## TlBi₂Te₄ [R3̄m, No. 166]
rev-vdW-DF2 results
volume: 34.1 Å^3/atom

## Cu₂HgSnSSe₃ [Amm2, No. 38]
vdW-DF2 results
volume: 27.5 Å^3/atom